{"formula": "Sr₅Sn₄", "sg": "C2/m", "xc": "r²SCAN", "bulk modulus B0 [GPa]": 33}
{"formula": "NbVS₃Te", "sg": "P3m1", "xc": "rVV10", "bulk modulus B0 [GPa]": 49}
{"formula": "AgZn₂Te₃", "sg": "Cc", "xc": "r²SCAN+rVV10", "bulk modulus B0 [GPa]": 51}
{"formula": "Bi₂Sn₃Te₆", "sg": "R3̄m", "xc": "r²SCAN+rVV10", "bulk modulus B0 [GPa]": 36}
{"formula": "Ba2CaAg6", "sg": "P6/mmm", "xc": "r²SCAN", "bulk modulus B0 [GPa]": 39}
{"formula": "LTT La₂NiO₄", "xc": "r²SCAN+U", "bulk modulus B0 [GPa]": 137}
{"formula": "MoPt2Al4", "sg": "R-3m", "case": "on the lattice of CrPt2Al4", "xc": "MACE-MPA-0 (machine-learned potential)", "bulk modulus B0 [GPa]": 188}
{"formula": "TiNb₂Al₉", "sg": "P3̄m1", "xc": "r²SCAN", "bulk modulus B0 [GPa]": 128}
{"formula": "Y2CoRhZn", "sg": "Imm2", "xc": "r²SCAN", "bulk modulus B0 [GPa]": 95}
{"formula": "ordered Mg₀.₇₅Hg₀.₂₅S", "sg": "P4̄3m", "xc": "r²SCAN+rVV10", "bulk modulus B0 [GPa]": 61}
{"formula": "SrAg₂Ga₂", "sg": "P4/nmm", "xc": "r²SCAN", "bulk modulus B0 [GPa]": 62}
{"formula": "AgBO2", "sg": "I-42d", "xc": "GGA-PBEsol", "bulk modulus B0 [GPa]": 210}
{"formula": "Mg₃BeS₄", "sg": "I4̄2m", "xc": "r²SCAN", "bulk modulus B0 [GPa]": 68}
{"formula": "Sc₂FePt₃Si₄", "sg": "P4̄m2", "xc": "r²SCAN", "bulk modulus B0 [GPa]": 155}
{"formula": "Sr4(BO3)2(O2)", "sg": "P-1", "xc": "r²SCAN", "bulk modulus B0 [GPa]": 62}
{"formula": "HfNb3O6", "sg": "R-3", "xc": "r²SCAN", "bulk modulus B0 [GPa]": 152}
{"formula": "Sc₂RhZn", "sg": "P4/mmm", "xc": "GGA-PBEsol", "bulk modulus B0 [GPa]": 108}
{"formula": "Ba₂Sr₂Li₃AgAs₄", "sg": "Imm2", "xc": "r²SCAN", "bulk modulus B0 [GPa]": 43}
{"formula": "Y₆As₂Te₃Se", "sg": "C2/m", "xc": "r²SCAN+rVV10", "bulk modulus B0 [GPa]": 74}
{"formula": "BiCrSe2", "sg": "R-3m", "xc": "r²SCAN+rVV10", "bulk modulus B0 [GPa]": 68}
{"formula": "Hf₃NiO", "sg": "Cmcm", "xc": "r²SCAN", "bulk modulus B0 [GPa]": 178}
{"formula": "hcp elemental rhodium", "sg": "P6₃/mmc", "experimental value": "Rh (Fm-3m): bulk modulus = 271.96 GPa", "xc": "r²SCAN", "bulk modulus B0 [GPa]": 281}
{"formula": "MgNiF₄", "sg": "Cmmm", "xc": "r²SCAN+U", "bulk modulus B0 [GPa]": 114}
{"formula": "KBeP", "sg": "P6₃/mmc", "xc": "GGA-PBEsol", "bulk modulus B0 [GPa]": 48}